Ba$_2$MnTe$_2$F$_2$ in No. 115 | r²SCAN+rVV10 | maximum spin moment within an atomic sphere: 4.30 μ_B
K$_2$BaPaTe$_4$ in No. 10 | r²SCAN+rVV10 | maximum spin moment within an atomic sphere: 1.06 μ_B
ScTi$_2$Cu$_6$ in No. 166 | r2SCAN | maximum spin moment within an atomic sphere: 0.46 μ_B
Y$_2$FeIr$_4$Si$_3$ in No. 115 | r2SCAN | maximum spin moment within an atomic sphere: 2.83 μ_B
Na2PaS3 in C2/m | r2SCAN | maximum spin moment within an atomic sphere: 0.93 μ_B
Rb$_2$TlCo$_2$F$_7$ in No. 44 | r²SCAN+U | maximum spin moment within an atomic sphere: 2.63 μ_B | stabilization energy of the best altermagnetic state over the best competing magnetic state: -29 meV per magnetic atom
Tc$_2$O$_3$Br$_4$ in No. 12 | r²SCAN+rVV10 | maximum spin moment within an atomic sphere: 0.64 μ_B
La3RhSi3 in C2/m | r2SCAN | maximum spin moment within an atomic sphere: 0.15 μ_B
TlCrSnCl$_6$ in No. 149 | r²SCAN+U+rVV10 | maximum spin moment within an atomic sphere: 2.73 μ_B
Fr2Gd4Cu4S9 in C2/m | r2SCAN | maximum spin moment within an atomic sphere: 6.96 μ_B
Sc$_4$CoIr in No. 15 | r2SCAN | maximum spin moment within an atomic sphere: 0.50 μ_B
BaCrF$_5$ in No. 19 | r²SCAN+U | maximum spin moment within an atomic sphere: 2.38 μ_B | average spin splitting in the highest 1 eV of occupied states: 0.004 eV | splitting between spin-up and spin-down bands averaged over the bottom 1 eV of empty states: 0.004 eV | stabilization energy of the best altermagnetic state over the best competing magnetic state: 0.0 meV per magnetic atom